Computed values

formula & symmetry & system & theory & result \\
\hline
BiNi$_2$SnO$_6$ & R3 & - & r2SCAN+U shifted to the HSE06 gap & refractive index at long wavelengths 2.65; electronic permittivity 7.04; refractive index at 589 nm 2.61; birefringence at long wavelengths 0.142; birefringence at 589 nm 0.726; onset of direct absorption at 1 per μm 1.16 eV \\
vertical WSi$_2$N$_4$/SbI$_3$ heterostructure of monolayers & - & - & r2SCAN+rVV10 with HSE06 band edges & electron barrier from the lower sheet into the upper 1.09 eV \\
Lu$_2$Ta$_2$W$_3$Re$_2$ & I4/mmm & (001) facet & r2SCAN+rVV10 & surface energy 0.96 J/m² \\
Rb$_2$LiPO$_4$ & Cmc2$_1$ & - & r2SCAN shifted to the HSE06 gap & refractive index at long wavelengths 1.57; electronic permittivity 2.47; refractive index at 589 nm 1.58; birefringence at long wavelengths 0.006; birefringence at 589 nm 0.007; Abbe number 75 \\
SnTa3S6 & P63/mcm & - & HSE06 & calculated band gap with spin-orbit coupling 0.00 eV \\
CaMgIr & P-62m & - & r2SCAN & resistivity times mean free path along worst axis 23.7 ×10⁻¹⁶ Ω m² \\
HoCd$_2$ & P6/mmm & (0001) facet, top layer half a layer of Ho, then 2 Cd & r2SCAN & surface energy 1.07 J/m² \\
Fe$_4$NiPt$_4$ & I4/mmm & - & r2SCAN & reflectance (450 nm) 61 %; reflectance (550 nm) 61 %; reflectance (633 nm) 60 %; reflectance (650 nm) 60 % \\